## Heusler InAu2Ce
r2SCAN results
volume of the conventional unit cell (Z = 4): 360.8 Å³
volume per atom: 22.55 Å³